{"formula": "orthorhombic KLaTc2O6", "sg": "Pmma", "xc": "DFT-r2SCAN", "unit cell volume [Å³]": 248.4, "number of formula units Z": 2, "volume per atom [Å³]": 12.42}